Sr3PBr3 (Pm-3m) (using the Ca3PBr3 cell parameters) was studied in GGA-PBEsol (remark: doubtful), where its ε∞ (isotropic average) equals 6.109.

ordered SrSe0.6S0.2Te0.2 (Cm) was studied in r²SCAN, where its ε∞ (isotropic average) equals 4.756 and its directionally averaged long-wavelength refractive index equals 2.181.